Q: What does r²SCAN give for CsRuBr6 (F-43m)?
A: The magnetic moment is 0.00 μB/atom.

Q: What does HSE give for InAlS<sub>3</sub> (P6<sub>3</sub>mc)?
A: The magnetic moment is 0.00 μB/atom.

Task: estimate the r²SCAN result for LiMgCuBe<sub>3</sub> (R-3m).
Answer: magnetic moment 0.00 μB/atom

Q: What does r²SCAN give for SrPb2F6 (I4/mmm)?
A: The magnetic moment is 0.00 μB/atom.

Q: What does r2SCAN+U give for AlV<sub>2</sub>F<sub>9</sub> (P-3m1)?
A: The magnetic moment is 0.00 μB/atom.

Q: What does r²SCAN give for FeCoAl (Cmmm)?
A: The magnetic moment is 1.18 μB/atom.

Task: estimate the r2SCAN+rVV10 result for Lu<sub>3</sub>Br<sub>8</sub> (P-3m1).
Answer: magnetic moment 0.09 μB/atom

Task: estimate the r2SCAN+rVV10 result for CsCrF<sub>5</sub> (Pnma).
Answer: magnetic moment 0.00 μB/atom